HSE06 with spin–orbit coupling run on InP–In0.75Al0.25As0.6875P0.3125 heterointerface, pseudomorphic on InP(001) finished: electron barrier from InP into In0.75Al0.25As0.6875P0.3125 = 0.016 eV, hole barrier from InP into In0.75Al0.25As0.6875P0.3125 = -0.230 eV, calculated energy gap of InP = 1.384 eV, calculated energy gap of In0.75Al0.25As0.6875P0.3125 = 1.170 eV
HSE06 with spin–orbit coupling run on Al0.375In0.625Sb–Hg0.125Zn0.125Mg0.75Te heterointerface, pseudomorphic on InSb(110) (remark: this method failed a lab check: barrier for electrons) finished: electron barrier from Al0.375In0.625Sb into Hg0.125Zn0.125Mg0.75Te = 0.621 eV
HSE06 with spin–orbit coupling run on Zn0.875Hg0.125Se–Hg0.4375Zn0.5625S0.9375Se0.0625 heterointerface, pseudomorphic on GaAs(001) finished: electron barrier from Zn0.875Hg0.125Se into Hg0.4375Zn0.5625S0.9375Se0.0625 = -0.586 eV, hole barrier from Zn0.875Hg0.125Se into Hg0.4375Zn0.5625S0.9375Se0.0625 = 0.397 eV, calculated energy gap of Zn0.875Hg0.125Se = 1.847 eV, calculated energy gap of Hg0.4375Zn0.5625S0.9375Se0.0625 = 1.658 eV
HSE06 with spin–orbit coupling run on Ga0.4375Al0.5625N–In0.125Al0.125Ga0.75N heterointerface, pseudomorphic on GaN(0001) finished: electron barrier from Ga0.4375Al0.5625N into In0.125Al0.125Ga0.75N = -0.863 eV, calculated energy gap of Ga0.4375Al0.5625N = 4.217 eV, calculated energy gap of In0.125Al0.125Ga0.75N = 2.932 eV
a dielectric-dependent hybrid with spin–orbit coupling run on K0.5Ag0.5TaO3/SrZrO3 on KTaO3(001) (remark: this method failed a lab check: barrier for electrons) finished: electron barrier from K0.5Ag0.5TaO3 into SrZrO3 = 1.723 eV
HSE06 with spin–orbit coupling run on CdSe–CdTe0.3125Se0.6875 heterointerface, pseudomorphic on Zn0.125Cd0.875Se(001) finished: electron barrier from CdSe into CdTe0.3125Se0.6875 = 0.128 eV, hole barrier from CdSe into CdTe0.3125Se0.6875 = -0.443 eV, calculated energy gap of CdSe = 1.37 eV, calculated energy gap of CdTe0.3125Se0.6875 = 1.06 eV
HSE06 with spin–orbit coupling run on AlSb0.875As0.125–Ga0.6875Al0.3125Sb heterointerface, pseudomorphic on GaSb(001) finished: electron barrier from AlSb0.875As0.125 into Ga0.6875Al0.3125Sb = -0.148 eV, hole barrier from AlSb0.875As0.125 into Ga0.6875Al0.3125Sb = -0.376 eV, calculated energy gap of AlSb0.875As0.125 = 1.508 eV, calculated energy gap of Ga0.6875Al0.3125Sb = 0.984 eV
HSE06 with spin–orbit coupling run on Si0.6875Ge0.3125/Si0.21875Ge0.78125 on Si0.4375Ge0.5625(001) finished: electron barrier from Si0.6875Ge0.3125 into Si0.21875Ge0.78125 = 0.383 eV, hole barrier from Si0.6875Ge0.3125 into Si0.21875Ge0.78125 = -0.375 eV, calculated energy gap of Si0.6875Ge0.3125 = 0.855 eV, calculated energy gap of Si0.21875Ge0.78125 = 0.863 eV
HSE06 with spin–orbit coupling run on In0.25Ga0.75As0.8125P0.1875/In0.1875Ga0.8125As on GaAs(110) finished: electron barrier from In0.25Ga0.75As0.8125P0.1875 into In0.1875Ga0.8125As = -0.050 eV, hole barrier from In0.25Ga0.75As0.8125P0.1875 into In0.1875Ga0.8125As = -0.080 eV, calculated energy gap of In0.25Ga0.75As0.8125P0.1875 = 1.187 eV, calculated energy gap of In0.1875Ga0.8125As = 1.057 eV
HSE06 with spin–orbit coupling run on InAs–In0.1875Al0.8125As0.5Sb0.5 heterointerface, pseudomorphic on InAs(001) finished: electron barrier from InAs into In0.1875Al0.8125As0.5Sb0.5 = 1.177 eV, calculated energy gap of InAs = 0.300 eV, calculated energy gap of In0.1875Al0.8125As0.5Sb0.5 = 1.430 eV
HSE06 with spin–orbit coupling run on Hg0.1875Mg0.8125Se0.5625Te0.4375/Hg0.625Mg0.375Se0.5Te0.5 on Zn0.75Mg0.25Te(110) finished: electron barrier from Hg0.1875Mg0.8125Se0.5625Te0.4375 into Hg0.625Mg0.375Se0.5Te0.5 = -0.735 eV, hole barrier from Hg0.1875Mg0.8125Se0.5625Te0.4375 into Hg0.625Mg0.375Se0.5Te0.5 = -0.601 eV, calculated energy gap of Hg0.1875Mg0.8125Se0.5625Te0.4375 = 2.060 eV, calculated energy gap of Hg0.625Mg0.375Se0.5Te0.5 = 0.723 eV
HSE06 with spin–orbit coupling run on Sn0.125Ge0.875–Sn0.0625Ge0.9375 heterointerface, pseudomorphic on Ge(001) finished: electron barrier from Sn0.125Ge0.875 into Sn0.0625Ge0.9375 = 0.0355 eV, hole barrier from Sn0.125Ge0.875 into Sn0.0625Ge0.9375 = 0.127 eV, calculated energy gap of Sn0.0625Ge0.9375 = 0.546 eV
HSE06 with spin–orbit coupling run on GaP0.875As0.125–AlP heterointerface, pseudomorphic on GaP(001) finished: electron barrier from GaP0.875As0.125 into AlP = -0.604 eV, hole barrier from GaP0.875As0.125 into AlP = 0.713 eV, calculated energy gap of GaP0.875As0.125 = 2.095 eV, calculated energy gap of AlP = 2.204 eV
a dielectric-dependent hybrid with spin–orbit coupling run on Pb0.5Ba0.5HfO3–LaInO3 heterointerface, pseudomorphic on Pb0.5Ba0.5HfO3(001) (remark: this method failed a lab check: barrier for electrons) finished: electron barrier from Pb0.5Ba0.5HfO3 into LaInO3 = -0.043 eV
HSE06 with spin–orbit coupling run on In0.25Ga0.75P/Al0.625Ga0.375As on GaAs(001) finished: electron barrier from In0.25Ga0.75P into Al0.625Ga0.375As = 0.075 eV, hole barrier from In0.25Ga0.75P into Al0.625Ga0.375As = -0.038 eV, calculated energy gap of In0.25Ga0.75P = 1.919 eV, calculated energy gap of Al0.625Ga0.375As = 1.955 eV
a dielectric-dependent hybrid with spin–orbit coupling run on BaTiO3–SrZrO3 heterointerface, pseudomorphic on PbSnO3(001) (remark: this method failed a lab check: barrier for electrons) finished: electron barrier from BaTiO3 into SrZrO3 = 1.933 eV
HSE06 with spin–orbit coupling run on InP0.5As0.5–Ga0.125In0.875As heterointerface, pseudomorphic on InP(001) finished: electron barrier from InP0.5As0.5 into Ga0.125In0.875As = -0.229 eV, hole barrier from InP0.5As0.5 into Ga0.125In0.875As = -0.236 eV, calculated energy gap of InP0.5As0.5 = 0.834 eV, calculated energy gap of Ga0.125In0.875As = 0.369 eV
HSE06 with spin–orbit coupling run on InAs–In0.625Al0.375As0.75Sb0.25 heterointerface, pseudomorphic on InAs0.75P0.25(001) finished: electron barrier from InAs into In0.625Al0.375As0.75Sb0.25 = 0.544 eV, hole barrier from InAs into In0.625Al0.375As0.75Sb0.25 = -0.0748 eV, calculated energy gap of InAs = 0.308 eV, calculated energy gap of In0.625Al0.375As0.75Sb0.25 = 0.777 eV
HSE06 with spin–orbit coupling run on ZnSe0.25Te0.75/ZnS0.125Te0.875 on GaSb(001) finished: electron barrier from ZnSe0.25Te0.75 into ZnS0.125Te0.875 = 0.145 eV, hole barrier from ZnSe0.25Te0.75 into ZnS0.125Te0.875 = -0.060 eV, calculated energy gap of ZnSe0.25Te0.75 = 1.722 eV, calculated energy gap of ZnS0.125Te0.875 = 1.807 eV
HSE06 with spin–orbit coupling run on In0.0625Al0.3125Ga0.625As–Ga0.875Al0.125As heterointerface, pseudomorphic on GaAs(110) finished: electron barrier from In0.0625Al0.3125Ga0.625As into Ga0.875Al0.125As = -0.146 eV, hole barrier from In0.0625Al0.3125Ga0.625As into Ga0.875Al0.125As = -0.069 eV, calculated energy gap of In0.0625Al0.3125Ga0.625As = 1.656 eV, calculated energy gap of Ga0.875Al0.125As = 1.441 eV
HSE06 with spin–orbit coupling run on In0.875Ga0.125As/In0.0625Ga0.9375Sb on GaSb(110) finished: electron barrier from In0.875Ga0.125As into In0.0625Ga0.9375Sb = 0.922 eV, hole barrier from In0.875Ga0.125As into In0.0625Ga0.9375Sb = -0.589 eV, calculated energy gap of In0.875Ga0.125As = 0.177 eV, calculated energy gap of In0.0625Ga0.9375Sb = 0.510 eV
a dielectric-dependent hybrid with spin–orbit coupling run on KTaO3–SrSnO3 heterointerface, pseudomorphic on SrSnO3(001) (remark: this method failed a lab check: barrier for electrons) finished: electron barrier from KTaO3 into SrSnO3 = 0.124 eV
HSE06 with spin–orbit coupling run on In0.5Al0.5As0.5Sb0.5–GaSb heterointerface, pseudomorphic on GaSb(110) finished: electron barrier from In0.5Al0.5As0.5Sb0.5 into GaSb = 0.079 eV, hole barrier from In0.5Al0.5As0.5Sb0.5 into GaSb = -0.510 eV, calculated energy gap of In0.5Al0.5As0.5Sb0.5 = 1.025 eV, calculated energy gap of GaSb = 0.593 eV
a dielectric-dependent hybrid with spin–orbit coupling run on β-Ga1.75In0.25O3–β-Ga1.75Al0.25O3 heterointerface, pseudomorphic on β-Ga1.75In0.25O3(010) finished: electron barrier from β-Ga1.75In0.25O3 into β-Ga1.75Al0.25O3 = 0.403 eV, calculated energy gap of β-Ga1.75In0.25O3 = 4.747 eV, calculated energy gap of β-Ga1.75Al0.25O3 = 5.046 eV